Simulation summary

compound	symmetry	case	functional	remark	result
Al4AsSb3	P-4m2	+2% uniaxial strain along [100]	DFT-PBEsol	-	lowest optical phonon at the zone centre (negative if imaginary) 55.92 cm⁻¹; mean lattice thermal conductivity at 300 K 26.26 W/(m K); lattice thermal conductivity across the c axis at 300 K 28.65 W/(m K); lattice thermal conductivity along the c axis at 300 K 21.49 W/(m K); mean lattice thermal conductivity at 300 K with a single isotope of each element 26.70 W/(m K)
NaCaPt6Ag2B2 (10-12) surface	P6/mmm	-	DFT (r2SCAN)	-	work function 4.46 eV
Mg3ZnO4	Pmmm	under biaxial strain of +1.2% in the (001) plane	DFT (r2SCAN)	-	volume 9.5 Å³ per atom
Rb2CaPbCl6	P21/c	-	r2SCAN+rVV10	-	energy above hull 18 meV/atom; cohesive energy 3.70 eV/atom; density 3.39 g/cm³; formation energy with spin-orbit coupling -2.182 eV/atom
AuSnBi	Cm	cell parameters taken from InSnBi	OFR2	doubtful: a control may not isolate what it is meant to, or may not be quite as described	density of states within about 0.2 eV of the Fermi level 0.488 states/eV per atom; mean Fermi velocity 8.335 10⁵ m/s
ScNbIr2Sb2 (001) surface	Pmn21	terminated by a half layer of Ir, with ScSb beneath, from the bulk band edges	hybrid DFT (HSE06)	-	surface electron affinity 3.23 eV
tetragonal PdS	-	positive charge carriers (holes)	r2SCAN+SOC	The undoped crystal's own electrons and holes change the coefficient by 10 μV/K or more up to 10¹⁹ per cm³ at 300 K, up to 10²⁰ at 600 K and up to 10²¹ at 900 K, and the second set's often at heavier doping and lower temperature too. Those values, of which some even have their sign reversed, hang on the gap, and on giving electrons and holes the same relaxation time. r2SCAN usually makes a gap too narrow. HSE06 gives these bands a gap of 0.87 eV	Seebeck coefficient at 900 K (doping 1e+18 per cm³) -102 μV/K; Seebeck coefficient at 900 K (doping 1e+19 per cm³) -97 μV/K; Seebeck coefficient at 900 K (doping 1e+20 per cm³) -29 μV/K; Seebeck coefficient at 900 K (doping 1e+21 per cm³) 194 μV/K
La2InTe	P4/mmm	-	hybrid DFT (HSE06)	-	calculated band gap 0.00 eV
MgRu2Ga2	P4/mbm	-	DFT (r2SCAN)	-	reflectance (450 nm) 36 %; reflectance (550 nm) 47 %; reflectance (633 nm) 58 %; reflectance (650 nm) 59 %
Ag3(AsF6)Br2	C2/m	-	DFT (r2SCAN)	-	energy of formation -1.54 eV per atom
Ba5Pd2Au5	C2/m	-	DFT (r2SCAN)	-	density 8.62 g/cm³; energy above competing phases 22 meV/atom; cohesive energy 3.68 eV/atom; states at Fermi level 0.51 per eV per atom
La12ZnSi5	Immm	-	DFT (r2SCAN)	-	interband ε2 (0.5 eV) 73; interband ε2 (0.75 eV) 53; interband ε2 (1 eV) 36; interband ε2 (1.25 eV) 34; interband ε2 (1.5 eV) 26; interband ε2 (2 eV) 21
Mg3Hf2ZrN6	C2/m	at 300 K	DFT (r2SCAN)	-	lattice thermal conductivity (a) 15 W/(m K); lattice thermal conductivity (b) 13 W/(m K); lattice thermal conductivity (c) 10 W/(m K)
K2CoNpO6	I4/mmm	-	r2SCAN+U	-	energy of formation -2.17 eV per atom
amorphous Zn56Sn44 oxide	-	-	r2SCAN+rVV10	a learned potential made the glass; this method failed its lab check; its conductivities tend to be low	Allen-Feldman thermal conductivity at 300 K 0.792 W/(m K); thermal diffusivity at 300 K 0.304 mm²/s
LiHfIrGe	F-43m	-	hybrid DFT (HSE06)	-	calculated band gap 1.90 eV
V3MoO6	R3	-	r2SCAN+U+rVV10	-	largest longitudinal piezoelectric strain coefficient 1.59 pC/N; largest longitudinal piezoelectric stress coefficient 0.52 C/m²; largest transverse coefficient e31,f of a clamped film 0.14 C/m²; hydrostatic piezoelectric coefficient 1.8 pC/N; least principal strain coefficient in a field along the polar axis -1.1 pC/N; largest piezoelectric shear coefficient 2.6 pC/N
K3Na2LiTeO6	Cc	holes	r2SCAN+SOC	The holes are so heavy that they may hop rather than move in bands, which the calculation assumes	Seebeck coefficient at 600 K (doping 1e+18 per cm³) 819 μV/K; Seebeck coefficient at 600 K (doping 1e+19 per cm³) 621 μV/K; Seebeck coefficient at 600 K (doping 1e+20 per cm³) 422 μV/K; Seebeck coefficient at 600 K (doping 1e+21 per cm³) 225 μV/K
Se2O2F2	C2	-	DFT (r2SCAN)	-	r2SCAN gap without the coupling 1.67 eV
V2GeC (10-10) surface	P63/mmc	terminated by Ge (out of V2Ge), with 2 V (out of V2Ge) and 2 C beneath	DFT (r2SCAN)	-	outer atoms move out from slab middle (Ge) -0.04 Å
CdGeAsP	Cc	Al_Ge defect	hybrid DFT (HSE06)	-	transition level above valence band (0/-1) 0.01 eV; transition level below conduction band (0/-1) 1.01 eV
Cs2Pb3Po(CO3)2F2	R3m	-	PBE0	-	calculated band gap 2.83 eV
FeV2S4	C2/m	-	DFT (LDA)	doubtful: it includes the strain energy of another functional's geometry	energy of formation -1.09 eV per atom
PtAuTeO6	C2/c	-	r2SCAN shifted to the HSE06 gap	-	onset of direct absorption at 10 per μm 1.91 eV; direct absorption at 589 nm 57 per μm; efficiency of an ideal solar cell 0.5 μm thick by direct absorption 24.4 %
La5MnOs3O16	P-1	-	r2SCAN+U	-	largest spin moment within a sphere 4.13 μB
CaYCuTe2Se	Cmcm	-	r2SCAN+SOC	The undoped crystal's own electrons and holes change the coefficient by 10 μV/K or more up to 10¹⁹ per cm³ at 900 K, and the second set's often at heavier doping and lower temperature too. Those values hang on the gap, and on giving electrons and holes the same relaxation time. r2SCAN usually makes a gap too narrow. HSE06 gives these bands a gap of 1.01 eV	undoped Seebeck coefficient (a, 600 K) -166 μV/K; undoped Seebeck coefficient (a, 900 K) -138 μV/K; undoped Seebeck coefficient (b, 600 K) 89 μV/K; undoped Seebeck coefficient (b, 900 K) 84 μV/K; undoped Seebeck coefficient (c, 600 K) 177 μV/K; undoped Seebeck coefficient (c, 900 K) 56 μV/K
Sr4Rh2TiO9	P321	-	DFT (r2SCAN)	-	energy above hull 0.0 meV/atom; cohesive energy 5.58 eV/atom; density 5.78 g/cm³
TiTcBe4	F-43m	-	DFT (r2SCAN)	-	site moments (Tc) 0.08 μB
CsAlThS4	P21/m	-	r2SCAN+rVV10	-	electron mass (along b) 1.3 m_e; electron mass (at 7° from a) 1.4 m_e; electron mass (at 7° from the normal to the ab plane) 7.0 m_e
Ag2Au3Ga	C2/c	-	DFT (r2SCAN)	-	nearest neighbours (Au–Ga) 2.55 Å; nearest neighbours (Ag–Ag) 2.82 Å
Ga2UBr6	P21/c	-	r2SCAN+U	-	electrons per atom (filled shells, Br 4p) 5.2; band centre from the valence band top (filled shells, Br 4p) -2.04 eV
Ba2La2Cu2Fe2O11	P4mm	-	r2SCAN+U	-	field gradient Vzz (Ba) 20.5 ×10²¹ V/m²; field gradient's asymmetry (Ba) 0.07; quadrupole coupling size (Ba) 117 MHz; highest NQR line (Ba) 58.5 MHz; field gradient Vzz (La) 2.56 ×10²¹ V/m²; field gradient's asymmetry (La) 0.07